Computed values

Fr2RuCl6 (Fm-3m) was studied in r²SCAN+rVV10, where its energy above hull (E_hull) equals 0.0 meV per atom and its D_calc equals 4.65 g/cm^3.
Li2MgN2H2 (Pbcn) was studied in DFT (r2SCAN), where its energy above hull (E_hull) equals 0.0 meV per atom, its E_coh equals 3.42 eV per atom and its D_calc equals 1.80 g/cm^3.